Computed values

With r2SCAN+rVV10, we obtain for BSCl in Pnma a minimum boron–chlorine bond distance d_min of 1.78 Å and a minimum boron–sulfur bond distance d_min of 1.97 Å.

With r2SCAN+rVV10, we obtain for the 237Np Mössbauer spectrum of CsNpSe2F in No. 11 a neptunium isomer shift referenced to NpAl2 of -3 mm/s.

With AM05, we obtain for orthorhombic VIr an electronic density of states near the Fermi level (within about 0.2 eV) of 0.667 states/eV per atom and an average Fermi velocity of 2.697 10⁵ m/s.

With r2SCAN+rVV10 shifted to the HSE06 gap, we obtain for LiPtH2F8 in No. 2 a calculated absorption edge offset above Eg of 0.03 eV, a photon energy hν at the 10 per micron onset of direct absorption of 1.89 eV and an ideal solar conversion efficiency of a 0.5 micron thick PV cell without phonon-assisted absorption of 11.8 %.

With r2SCAN, we obtain for half-Heusler TiPtGe in F-43m a main Raman peak position of 248 cm^-1, a percentage contribution of the strongest mode to the total integrated Raman intensity of 93, a Raman efficiency dS/dΩ of the most intense line of 8100 ×10⁻⁹ per cm per sr, a total Raman scattering efficiency S of 8700 ×10⁻⁹ per cm per sr and an isotropic average of the electronic dielectric tensor of 17.45.

Calculations on CuGaSeS in Cc with r2SCAN + SOC (remark: The undoped crystal's own electrons and holes change the coefficient by 10 μV/K or more up to 10¹⁸ per cm³ at 900 K, and the second set's often at heavier doping and lower temperature too. Those values hang on the gap, and on giving electrons and holes the same relaxation time. r2SCAN usually makes a gap too narrow. HSE06 gives these bands a gap of 1.72 eV) yield an intrinsic thermopower at 600 K with a scattering rate proportional to the density of states of -753 uV/K and an intrinsic thermopower at 900 K with a scattering rate proportional to the density of states of -493 uV/K.

With r2SCAN, we obtain for Sc7Si3 in P63mc a largest atomic magnetic moment of 0.14 μ_B, a magnetisation μ0M of 0.05 T, an abs(P(EF)) of 26 % and an energetic preference for ferromagnetism over the lowest-lying alternative ordering of 5 meV per magnetic atom.

Calculations on the hafnium–fluorine complex (HfAl–FO) in θ-aluminium oxide in No. 12 with HSE06 yield a pairing energy ((F_O–Hf_Al)^{2+} from F_O^{+} + Hf_Al^{+}, energy released on pairing) of -0.88 eV, a pairing energy ((F_O–Hf_Al)^{0} from F_O^{+} + Hf_Al^{-}, energy released on pairing) of 0.92 eV, a pairing energy ((F_O–Hf_Al)^{-} from F_O^{0} + Hf_Al^{-}, energy released on pairing) of 1.92 eV and a pairing energy ((F_O–Hf_Al)^{2-} from F_O^{-} + Hf_Al^{-}, energy released on pairing) of 1.67 eV.

Calculations on interstitial O in ilmenite-type LiNbO3 in R-3 (in the growth that favours it most) with r2SCAN with HSE06 band edges yield a formation energy with the Fermi level at midgap of 2.24 eV.

With r2SCAN, we obtain for the In-Ga-Bi compound In3Ga3Bi in No. 148 a cell volume per atom of 24.2 A^3/atom.

Calculations on C10H12CdN2O8S2 in No. 14 with r2SCAN+rVV10 yield an energy above the convex hull of 209 meV atom⁻¹, a cohesion energy of 4.68 eV/atom and a mass density of 2.18 g/cm3.

Calculations on NbRu (101)/Ca3PN (100) with r2SCAN+rVV10 yield a minimum atom–atom distance between film and substrate of 2.09 Å and an interface dipole of 2.22 eV.